Simulation summary

We ran HSE06 on UNi5Al2 [I4/mmm] (remark: another spin order may be lower) and found that its magnetic moment per formula unit is 2.02 μB.